Q: What does DFT (r2SCAN) give for Fe₂S₂Tl (space group I4/mmm, tetragonal)?
A: The volume is 19.7 Å³/atom.

Task: estimate the r2SCAN, from the optical spectrum result for Al₂Ca₂Mg (space group Immm, orthorhombic).
Answer: plasma energy of the free electrons 4.54 eV

Q: What does derived from G0W0@r2SCAN (with r2SCAN's spin-orbit coupling added) give for Au₃K₃Sb₂ (space group R-3m, rhombohedral)?
A: The calculated mismatch between 0.8 eV and the gap by G0W0 with spin-orbit coupling is 0.48 eV.

Task: estimate the hybrid DFT (HSE06) result for RbAl2F7 (space group P4/mmm).
Answer: calculated least direct gap 8.07 eV